First-principles data

Task: estimate the ensemble Monte Carlo (on r2SCAN's valleys corrected by HSE06) result for monoclinic HgZn₂Se₃ [Cc].
Answer: percentage fall in electron velocity from its maximum on doubling the field 33 %, maximum of the electron velocity–field curve 1.85 10⁷ cm/s, applied field needed to bring electrons to 90% of their highest drift velocity 15 kV/cm, Monte Carlo electron mobility along the field 1200 cm²/Vs, electric field at peak electron drift velocity 19 kV/cm and average carrier energy for electrons under a 100 kV/cm applied field 1.194 eV